formula & space group & system & method & remark & energy of defect formation with the Fermi level at the gap centre [eV] \\
\hline
InAl$_{3}$N$_{4}$ & Cm, #8 & nitrogen-site vacancy, 2a position, fractional coordinates 0.42, 0, 0.73, equilibrated with the crystal's decomposition phases & r2SCAN with HSE06 band edges & further charges may be stable & 1.43 \\
Cs$_{2}$Sn(NH$_{2}$)$_{6}$ & P$\bar{3}$, #147 & nitrogen-site vacancy, in equilibrium with the competing phases the host would decompose into & r2SCAN+rVV10 with HSE06 band edges & - & 0.95 \\
Ba$_{4}$SrO$_{5}$ & I4/m, #87 & fluorine at the oxygen position, 2b position, fractional coordinates 0, 0, 0.5, optimal growth conditions for forming the defect & r2SCAN with HSE06 band edges & further charges may be stable & -1.29 \\
GaAlSb2 & R3m & Mg on Ga's site, in the growth that favours it most & r2SCAN+rVV10 with HSE06 band edges & - & 0.39 \\
enargite Cu$_{3}$AsS$_{4}$ & - & sulfur self-interstitial, in the growth environment that most promotes this defect & r2SCAN with HSE06 band edges & further charges may be stable & 2.11 \\
LaSiP$_{3}$ & P2$_{1}$/c, #14 & germanium at the phosphorus position, crystallographic site 4e at (0.16, 0.06, 0.46), synthesis conditions most favoring the defect & r2SCAN with HSE06 band edges & - & 0.70 \\
BaCu$_{2}$GeS$_{4}$ & P3$_{1}$21, #152 & potassium at the barium position, in the growth environment that most promotes this defect & r2SCAN with HSE06 band edges & - & -0.09 \\
SrTeSe$_{2}$ & Pm, #6 & iodine at the selenium position, Wyckoff position 2c at (-0.01, 0.25, 0.65), growth conditions giving the defect its lowest formation energy & r2SCAN+rVV10 with HSE06 band edges & - & 1.24 \\
CdZn3Te4 & P-43m & F on Te's site, in the growth that favours it most & r2SCAN+rVV10 with HSE06 band edges & - & 1.83 \\
CuScHfS$_{4}$ & Imma, #74 & niobium at the hafnium position, in the growth environment that most promotes this defect & r2SCAN with HSE06 band edges & - & 0.39 \\
Sr$_{2}$CaWO$_{6}$ & P2$_{1}$/c, #14 & nitrogen at the oxygen position, crystallographic site 4e at (0.27, 0.73, 0.45), synthesis conditions most favoring the defect & r2SCAN with HSE06 band edges & further charges may be stable & 1.87 \\
β-PtO2 & Pnnm & Cl on O's site, in equilibrium with the phases into which the crystal would decompose & r2SCAN with HSE06 band edges & further charges may be stable & 2.98 \\